We ran r2SCAN+U on Rb3Tl2PuO6 (space group C2/m) and found that its Pu–O nearest-neighbor distance is 1.92 Å, its Tl–O nearest-neighbor distance is 2.55 Å and its Rb–O nearest-neighbor distance is 2.78 Å. We ran r2SCAN meta-GGA on ScHf₃Pd₄ (space group Pm) and found that its Hf–Pd nearest-neighbor distance is 2.71 Å and its Sc–Pd nearest-neighbor distance is 2.73 Å.